Simulation summary

## Cu3In (Pm-3m)
r²SCAN results
unit-cell volume: 55.45 Å³
number of atoms in the cell: 4